Simulation summary

Q: What does PBEsol+SOC give for V2HfS3Se3 (space group P3m1, #156)?
A: The mean density of states in a window of roughly ±0.2 eV centred on EF is 0.452 states/eV per atom, the maximum spin magnetic moment on a single atom is 1.130 μ_B and the maximum magnitude of the site-projected orbital moment is 0.013 μ_B.

Q: What does RPA@PBEsol give for PdNa3 (space group I4/mmm, #139) (remark: doubtful: it includes the strain energy of another functional's geometry)?
A: The formation enthalpy is 0.01 eV atom⁻¹.